We ran r2SCAN+rVV10 on bilayer TaOsSe₄ and found that its normal stiffness is 58.0 GPa/nm, its shear stiffness is 19.6 GPa/nm and its gap between the layers' outermost nuclei is 2.70 Å. When bilayer GeAs is calculated with r2SCAN+rVV10 (remark: this method failed a lab check: normal stiffness), the normal stiffness is 33.9 GPa/nm.